Computed values

At the PET-OMat-S (machine-learned potential) level, silver antimony sulfide (AgSbS<sub>2</sub>) in Pmmm, no. 47 shows a cell volume V (4 atoms) of 100.8 Å³.